Calculated properties

With r2SCAN, we obtain for Eu2In (Pnma) a CIE 1976 lightness of 75, an a* of 0.00, a b* (CIELAB color) of 4 and a C* of 4.

With HSE06, we obtain for trigonal Ba₂CaTe₃ (No. 164) an ε_inf of 5.51, a refractive index n of 2.35, a birefringence of 0.014, a normal-incidence reflectivity from ε∞ of 0.162 and a high-frequency polarizability α∞ of 33.7 Å³ per formula unit.

Calculations on rhombohedral CuNiSi₄ (No. 166) with r2SCAN yield a density ρ of 4.687 g/cc, a nearest-neighbor distance averaged over all atoms of 2.357 Å, a lattice parameter a of 3.891 Å, a c-axis length of 19.01 Å and an avg. 1NN shell distance (Si site) of 2.528 Å.

Calculations on orthorhombic gallia (No. 70) with r2SCAN yield a magnetic moment of 0.00 μB per atom.

With r2SCAN, we obtain for tetragonal As₃CaPd₄Sr₂ (No. 115) an ε2^inter(3 eV) of 12 and an ε2^inter(5 eV) of 5.8.

Calculations on monoclinic Mn₂Pd₆Sb (No. 12) with r2SCAN yield a Sb quadrupolar coupling constant CQ (absolute value) of 56.0 MHz and a frequency of the uppermost Sb NQR line of 15.1 MHz.

With r2SCAN, we obtain for orthorhombic NSc₂Zn (No. 63) an average QTAIM atomic volume of Sc of 11.0 Å^3, an average QTAIM atomic volume of Zn of 23.8 Å^3 and an average QTAIM atomic volume of N of 14.4 Å^3.

Calculations on tetragonal H₅InK₂ (No. 123) with PBEsol yield a hole effective mass mh* harmonically averaged over directions of 0.665 m_0, a Voigt–Reuss–Hill shear modulus of 10.35 GPa, a Hill Young's modulus EH of 25.90 GPa, an elastic stiffness coefficient c11 of 33.34 GPa and an elastic stiffness coefficient c12 of 1.30 GPa.

Calculations on orthorhombic Mg₃SSe₂ (No. 71) with PBEsol yield a softest optical mode frequency at q = 0 (negative if unstable) of 106.8 1/cm, a mean κ_lat (T = 300 K) of 6.289 W/m·K and a Tr(κL)/3 at room temperature with zero isotopic mass variance of 6.410 W/m·K.

With PBEsol, we obtain for monoclinic stannic oxide (No. 12) a softest optical mode frequency at q = 0 (negative if unstable) of 103.3 1/cm, a mean κ_lat (T = 300 K) of 24.27 W/m·K and a Tr(κL)/3 at room temperature with zero isotopic mass variance of 25.16 W/m·K. As measured, SnO2 (P42/mnm) has a thermal conductivity of 30.3 W/(m K) (ceramic, 311 K, 98% SnO2, bulk density 6.62 g/cm3).

With HSE06, we obtain for trigonal Cs₃LuO₆Sb₂ (No. 164) a calculated smallest direct gap of 3.83 eV, a calculated band gap in the presence of spin-orbit coupling of 3.63 eV and a calculated spin-orbit-corrected direct band-gap energy of 3.78 eV.

With r2SCAN+rVV10 with HSE06 band edges, we obtain for Nd incorporated on the Zn sublattice (NdZn) in trigonal MgSe₂Zn (No. 156) (remark: 4f levels left out) a (+1/0) defect level above the top of the valence band of 2.74 eV and a donor ionization energy (+1/0) of 0.03 eV.

Calculations on TiPd2Au4 (C2/m) with r2SCAN yield a shortest Ti–Pd distance of 2.76 Å, a nearest-neighbour Au–Au distance of 2.77 Å and a shortest Pd–Au distance of 2.81 Å.

Calculations on a freestanding sheet of monoclinic S₄SnTa (No. 12) (thickness 1 layer) with rev-vdW-DF2 yield a cleavage energy Ecl of 0.38 J m-2.

With r2SCAN, we obtain for La5Nb2O12 (C2/m) a La rms displacement from equilibrium along a, ⟨u_a²⟩^(1/2), at 298 K of 0.069 Å, a √⟨u_b²⟩ of La at 298 K of 0.072 Å, an rms displacement of La along c at 298 K of 0.069 Å, a Nb rms displacement from equilibrium along a, ⟨u_a²⟩^(1/2), at 298 K of 0.061 Å, a √⟨u_b²⟩ of Nb at 298 K of 0.068 Å and an rms displacement of Nb along c at 298 K of 0.072 Å.

Calculations on a monoclinic FeRhS₄(010) slab (No. 14) with r2SCAN yield a surface energy of 0.55 J m-2.